Sc2Pt2In (Immm) | DFT (r2SCAN) | imaginary dielectric function ε_2 (interband only) at 3 eV: 11 | imaginary dielectric function ε_2 (interband only) at 5 eV: 8.8
tetragonal Rh5Ir4 (I4/mmm) | DFT (r2SCAN) | density of states at the Fermi level: 0.95 per eV per atom
triclinic C22H8F8 (P-1), H monovacancy, 2i position, fractional coordinates 0.52, 0.44, 0.86 | r2SCAN+rVV10 with HSE06 band edges | zero-phonon transition energy for hole capture by the q = -1 defect: 2.98 eV | relaxation energy for hole capture in charge state -1: 0.49 eV | ⟨ħω⟩ (h⁺ capture, initial q = -1): 110 meV | classical nonradiative hole-trapping barrier (defect charge -1 before capture): 3.17 eV | emission peak energy for radiative hole capture in charge state -1: 2.49 eV | spectral width of the emission at T = 300 K (h⁺ capture, initial q = -1): 0.55 eV
Zr2Mn3 (Fdd2) | DFT (r2SCAN) | magnetization M: 1.63 μB/atom
tetragonal LiCuAl2S4 (I-4) | r2SCAN with spin–orbit coupling | hole-band spin splitting: 29 meV | spin splitting of the conduction band: 0.00 meV
orthorhombic Ca2Al2Sn2O9 (Pbcn), (001)-oriented surface | DFT (r2SCAN) | surface ionization potential: 6.24 eV
Sb(0001) on TaC(110) (rock salt structure) | r2SCAN+rVV10 | work of separation: 1.53 J/m^2 | work of adhesion (capped at twice the metal surface energy): 0.60 J/m^2 | wetting angle: 0 deg | interface distance d_int: 2.32 Å
monoclinic Cu2In2Se3S (C2), N at the S position, at the chemical potential limit most favorable to the defect | r2SCAN with HSE06 band edges | E_f(q = 0, E_F = E_VBM): 3.05 eV | E_f(q = -1, E_F = E_VBM): 3.09 eV
alpha-BeH2 | OFR2 | bulk modulus K: 27 GPa
tetragonal InGaSb2(001) [zincblende (100)] on top of zinc-blende AlSb(100), coincidence cell 2 | r2SCAN+rVV10 with HSE06 band edges (remark: not checked against measurements) | valence band step from AlSb to InGaSb2: 0.59 eV | conduction band step from AlSb to InGaSb2: -0.85 eV
Hf5Ta2C6O2 (P-3m1), (0001) surface | DFT (r2SCAN) | surface energy: 0.03 J/m^2
trigonal ZrSiC2 (P3m1), (0001) plane strained biaxially by +2.4% | hybrid DFT (HSE06) | calculated band gap: 1.69 eV
AgZnPS4 (Pna21), S vacancy, site 4a at 0.17 0.95 0.85 | r2SCAN with HSE06 band edges (remark: further charges may be stable) | no. of unpaired electrons for defect charge +2: 0.00 | no. of unpaired electrons for defect charge +1: 1 | no. of unpaired electrons for defect charge 0: 0.00
orthorhombic BaMgH4 (Cmcm), mobile holes (h⁺) | r2SCAN with spin–orbit coupling | thermopower at 900 K for a doping level of 1e+18 cm⁻³: 576 μV K⁻¹ | thermopower at 900 K for a doping level of 1e+19 cm⁻³: 379 μV K⁻¹ | thermopower at 900 K for a doping level of 1e+20 cm⁻³: 193 μV K⁻¹ | thermopower at 900 K for a doping level of 1e+21 cm⁻³: 69 μV K⁻¹
orthorhombic EuPtGa (Pnma) | DFT (r2SCAN) | cell volume per atom: 20.7 Å³ per atom
monoclinic Ca3Pm2UN6 (C2/m) | DFT (r2SCAN) | cell volume per atom: 15.5 Å³ per atom